Calculated properties

## Ag2O [Imma, orthorhombic]
r²SCAN results
conventional cell volume: 197.5 Å³
number of formula units Z: 4

## Hf2Mo3Pt [R-3m]
HSEsol results
unit cell volume (hexagonal axes, Z = 3): 308.5 Å³

## PdZn2Al [P4/mmm]
r²SCAN results
unit cell volume: 56.36 Å³
number of formula units Z: 1
volume per atom: 14.09 Å³

## V7Pt [I4/mmm, tetragonal]
GGA-PBEsol results
volume of the conventional unit cell (16 atoms): 209.0 Å³
volume per atom: 13.06 Å³

## ZrAu2 [I4/mmm, tetragonal]
GGA-PBEsol results
unit cell volume (Z = 2): 109.5 Å³

## CaAlGe2 [P-3m1, trigonal]
r²SCAN results
volume of the conventional unit cell: 176.3 Å³
number of atoms in the cell: 8

## Ba2CuAgF12 [C2/m, monoclinic]
SevenNet-l3i5 (machine-learned potential) results
remark: doubtful
volume of the unit cell: 477.2 Å³
number of formula units Z: 2
volume per atom: 14.91 Å³

## Ta2MoGa [P4/mmm, tetragonal]
GGA-PBEsol results
unit cell volume (4 atoms): 64.91 Å³

## CsCdIn6 [R-3m, rhombohedral]
r²SCAN results
volume of the unit cell (hexagonal axes): 1587 Å³
number of formula units Z: 6
volume per atom: 33.07 Å³

## Ni2B [I4/mcm, tetragonal]
GGA-PBE results
unit-cell volume: 105.6 Å³
number of formula units Z: 4
volume per atom: 8.801 Å³

## Ti [Fddd, orthorhombic]
r2SCAN+SOC results
unit cell volume (8 atoms): 137.6 Å³

## NaCdF3 [Im-3]
r²SCAN results
cell volume: 585.2 Å³
number of atoms in the cell: 40